Computed values

- ZnHg3Se4 (space group P-43m): SCAN0 (remark: doubtful: it includes the strain energy of another functional's geometry) mixing energy relative to ZnSe and HgSe in the F-43m structure 10.46 meV atom⁻¹